Simulation summary

Be₅Pt (F-43m)
functional: DFT (PBEsol)
cell volume V: 209.6 Å³
number of formula units Z: 4

In₃GaSe₂S₂ (P3m1)
functional: PBE+D3(BJ)
cell volume V: 211.9 Å³
number of formula units Z: 1

C₁₆H₂₀O (P2₁)
functional: r²SCAN+rVV10
cell volume V: 631.2 Å³
number of formula units Z: 2

PrPtGa₃ (I-4m2)
functional: SevenNet-l3i5 (machine-learned potential)
cell volume V (10 atoms): 196.0 Å³

Ca2SbO3(OH)3 (P31m)
functional: r2SCAN meta-GGA
cell volume V: 144.0 Å³
number of formula units Z: 1

Ta₃VO₁₀ (Pm)
functional: DFT (PBEsol)
cell volume V: 164.3 Å³
number of formula units Z: 1
volume per atom: 11.74 Å³

TiIrRh₂ (P4/mmm)
functional: r2SCAN meta-GGA
cell volume V: 56.44 Å³
number of formula units Z: 1

CuZn₂BS₄ (I-4)
functional: HSEsol
cell volume V (Z = 2): 262.8 Å³
volume per atom: 16.42 Å³

SrIn₃ (Cmcm)
functional: r2SCAN meta-GGA
cell volume V: 463.0 Å³
number of atoms in the cell: 16

L12 TiPd₃
functional: DFT (PBE)
cell volume V (Z = 1): 60.76 Å³

Ti4PtS10 (C2/m)
functional: rev-vdW-DF2
cell volume V (30 atoms): 565.1 Å³

K₂Li₂TiS₄ (P1)
functional: DFT (PBEsol)
cell volume V (Z = 2): 420.9 Å³

Al₃GaO₆ (R32)
functional: DFT (PBEsol)
cell volume V (hexagonal axes): 531.6 Å³
number of formula units Z: 6
volume per atom: 8.861 Å³

CsMg4Bi3 (P4/mmm)
functional: DFT (PBE)
cell volume V (8 atoms): 277.4 Å³

PdCu (R-3m)
functional: DFT (PBEsol)
cell volume V (hexagonal axes): 78.68 Å³
number of formula units Z: 3

YGaCO (R-3m)
functional: SevenNet-l3i5+D3(BJ) (machine-learned potential)
cell volume V (hexagonal axes, 24 atoms): 326.1 Å³

Sr₂LaSe₃ (C2/m)
functional: r²SCAN+rVV10
cell volume V (Z = 4): 704.2 Å³
volume per atom: 29.34 Å³

CsRe₃S₄Br₂ (P2₁/c)
functional: r²SCAN+rVV10
cell volume V: 1047 Å³
number of atoms in the cell: 40

ScNiC₂ (Amm2)
functional: DFT (PBEsol)
cell volume V: 82.72 Å³
number of formula units Z: 2

HfWO₄ (I4₁md)
functional: SevenNet-0 (machine-learned potential)
cell volume V (24 atoms): 303.7 Å³
volume per atom: 12.65 Å³

Hf₂PdCu₂ (I4/mmm)
functional: HSE06 hybrid DFT
cell volume V (Z = 2): 165.0 Å³

YTeF (Cmcm)
functional: PET-MAD-S 1.6 (machine-learned potential)
cell volume V: 300.9 Å³
number of formula units Z: 4

Bi₂GeWO₈ (P-1)
functional: r2SCAN meta-GGA
cell volume V: 151.2 Å³
number of atoms in the cell: 12
volume per atom: 12.60 Å³

rock-salt ZrN (Fm-3m)
functional: DFT (PBE)
cell volume V (Z = 4): 98.11 Å³
volume per atom: 12.26 Å³